crystal	space group	method	cell volume per atom [Å³/atom]
AgAuSn8	C222	SevenNet-0 (machine-learned potential)	26.7